DFT results

Calculations on NiNbTaP [P2₁/m] with r2SCAN yield a Fermi-level DOS projected onto Ta 5d orbitals (per eV per Ta atom) of 0.60, a Fermi-level DOS projected onto Nb 4d orbitals (per eV per Nb atom) of 0.61, a Fermi-level DOS projected onto Ni 3d orbitals (per eV per Ni atom) of 0.53 and a Fermi-level DOS projected onto P 3p orbitals (per eV per P atom) of 0.059.